DFT results

According to PET-OMAD-S (machine-learned potential), In5P2As2Sb in No. 8 (+1.6% uniaxial deformation along [100]) (remark: without LO-TO splitting) has a highest Γ-point phonon frequency of 306 cm^-1.
At the PET-OMat-S (machine-learned potential) level, La5Ag4 in C2/m (remark: without LO-TO splitting) shows a highest Γ-point phonon frequency of 129 cm^-1.